Calculated properties

## F-43m GaN(110)/P-3m1 SrMg2N2(0001) interface
r2SCAN+rVV10 results
work of separation per unit area: 1.88 J/m²
shortest distance across the interface: 2.01 Å
interface dipole potential: 2.00 eV

## I-42d CdSnP2(100)/I-42d CdSnAs2(100) interface, coincidence cell 2
r2SCAN+rVV10 results
work of separation per unit interface area: 1.61 J/m²
minimum film–substrate interatomic distance: 2.54 Å
interface dipole energy: 0.08 eV

## rhombohedral ordered Ga0.5Al0.5Sb (No. 160)
r2SCAN+rVV10 results
shear modulus μ: 33 GPa
modulus of elasticity in tension: 84 GPa

## cubic CaF2 (calcium fluoride) (No. 225), Ca vacancy next to a La substitutional on Ca
r²SCAN results
remark: the host may rearrange around La_Ca–v_Ca(+1); the host may rearrange around v_Ca(0)
binding energy of the complex for (La(Ca)–V(Ca))⁺ from La(Ca)⁺ + V(Ca)⁰ (positive if bound): 0.39 eV

## ScTaCo4 (F-43m)
r²SCAN results
EFG Vzz (Sc): 0.00 ×10²¹ V/m²
EFG Vzz (Ta): 0.00 ×10²¹ V/m²
EFG Vzz (Co): -4.66 ×10²¹ V/m²
EFG asymmetry parameter η at the Co site: 0.00
modulus of the cobalt nuclear quadrupole coupling e²Qq/h: 47.3 MHz
highest Co NQR frequency: 10.1 MHz

## OsB2 deposited on 4H-SiC(000-1)
r²SCAN results
interfacial energy per unit area (γ_int): 1.75 J/m²

## orthorhombic intermetallic Ti2Pt3 (No. 63)
HSE results
enthalpy of formation: -1.09 eV/atom

## stetindite (CeSiO4), (310) facet
r²SCAN results
surface energy: 0.96 J/m²